First-principles data

The (2-1-14) facet of trigonal V6C5 (outermost layer V6C5, subsurface V6C5) was studied in DFT-r2SCAN, where its surface energy equals 2.0 J/m2.
Within r²SCAN+U, the (0 0 1) facet of CuNOF4 (space group Cc) (remark: may be polar) is found to have a surface energy of 0.6 J/m2.
Within DFT-r2SCAN, the (1 0 -1) facet of MnNb11As2Te14 (space group Pm) is found to have a surface energy of 0.5 J/m2.
The (10-10) facet of MgTa3N4 (space group P-3m1) was studied in DFT-r2SCAN, where its surface energy equals 2.1 J/m2.